First-principles data

HSE06+SOC predicts that holes in strontium calcium germanide SrCa3Ge2 [Pmc2_1] has a (S²σ/τ)_max at T = 300 K of 7.0 ×10¹⁰ W/(m K² s), a (S²σ/τ)_max at T = 600 K of 14 ×10¹⁰ W/(m K² s) and a (S²σ/τ)_max at T = 900 K of 20 ×10¹⁰ W/(m K² s).
PBE0 gives Mg substituting for Al complexed with Mg substituting for Al in rhombohedral lanthanum aluminum oxide (remark: the host may rearrange around Mg_Al–Mg_Al(0); a level of Mg_Al–Mg_Al may be missing) a binding energy ((Mg_Al–Mg_Al)^{×} from Mg_Al^{×} + Mg_Al^{×}, positive = bound) of 0.47 eV.
r2SCAN+rVV10 with HSE06 band edges predicts that F substituting for S in α-lanthanum(III) sulfide (Wyckoff 4c, x = 0.01, y = 0.25, z = 0.39, in the chemical potential limit that most favors the defect) has a defect formation energy at mid-gap of -0.41 eV.
r2SCAN+U gives MnFe3Sb2P6O24 [P1] a 5p-projected electron count per Sb site in the occupied bands of 1.3, a centre of gravity of the occupied Sb 5p states with respect to the top of the valence band of -4.32 eV, a 3p-projected electron count per P site in the occupied bands of 1.0, a centre of gravity of the occupied P 3p states with respect to the top of the valence band of -5.29 eV, a 2p-projected electron count per O site in the occupied bands of 5.1 and a centre of gravity of the occupied O 2p states with respect to the top of the valence band of -3.16 eV.
r2SCAN+rVV10 predicts that the cesium zinc sulfide Cs2ZnS2 [Ibam] has a volume per atom of 31 Å³/atom.
r²SCAN predicts that NbBa2O3N [Immm] has a C11 of 236 GPa, a C12 of 70.6 GPa, a C13 of 70.6 GPa, a C22 of 265 GPa, a C23 of 60.6 GPa and a C33 of 185 GPa.
BEEF-vdW gives ZrTi4Ir [C2/m] (remark: doubtful: it includes the strain energy of another functional's geometry) an E_form of -0.3 eV per atom.
r2SCAN+rVV10 gives the rubidium calcium neptunium bromide RbCaNpBr6 [P-31c] an energy above the convex hull of 49 meV/atom, a cohesive energy of 3.92 eV per atom, a mass per unit volume of 4.05 g/cm³ and an energy of formation including the spin-orbit interaction of -2.022 eV per atom.
r²SCAN predicts that the scandium aluminum gallium nitride Sc4AlGaN2 [P-6m2] has a volume per atom of 16 Å³/atom.
HSE06 gives the potassium tantalum bismuth oxide K3Ta2BiO9 [P-3m1] a theoretical smallest direct gap of 3.284 eV.
r2SCAN+rVV10 gives the thallium neodymium yttrium telluride Tl3Nd2YTe6 [C2/m] a volume per atom of 35 Å³/atom.
r²SCAN predicts that x-Ca2SiO4 [P21/c] has a 3p-projected electron count per Si site in the occupied bands of 0.9, a centre of gravity of the occupied Si 3p states with respect to the top of the valence band of -3.33 eV, a 2p-projected electron count per O site in the occupied bands of 5.3 and a centre of gravity of the occupied O 2p states with respect to the top of the valence band of -1.77 eV.
r²SCAN gives intermetallic ZrMnNi4 [F-43m] a bulk modulus of 182 GPa.
PET-OMAD-S (machine-learned potential) gives the tantalum zinc germanide TaZnGe2 [P4/mmm] a frequency of the lowest Γ-point optical mode (negative values denote imaginary frequencies) of -73.26 cm-1.
r²SCAN gives intermetallic Pd6CuAg [P4/mmm] a minimum palladium–copper bond distance d_min of 2.70 angstrom, a nearest-neighbour Pd–Pd distance of 2.70 angstrom and a minimum palladium–silver bond distance d_min of 2.75 angstrom.
r²SCAN gives the uranium iridium silicide UIr2Si2 [P4/nmm] a Drude plasma energy ħΩ_p of 2.59 eV, an rms Fermi velocity ⟨v_F²⟩^(1/2) of 2.69 ×10⁵ m/s, a ρ0λ product of 21.6 ×10⁻¹⁶ Ω m², a lowest Drude plasma frequency of 1.67 eV, a maximum Drude plasma frequency of 2.94 eV and a resistivity scaling figure of merit ρλ for the best axis of 17.7 ×10⁻¹⁶ Ω m².